Calculated properties

According to GGA-PBEsol, alpha′-Ag3In has a bulk resistivity at room temperature of 5.0 uOhm cm.
According to GGA-PBE, Sc4Ir5In (P4/m, no. 83) has a volume of 16.9 Å³/atom.